| Crystal | Symmetry | Theory | Computed band gap [eV] |
|---|---|---|---|
| BiZnCrO5 | P21/c | r²SCAN+U | 0.56 |
| Al$_3$RhIr$_2$Mg$_3$ | P$\bar{6}$2m | DFT-HSE06 | 0.00 |